monoclinic ZnP₂ / r2SCAN / mean electron mass 0.38 m_e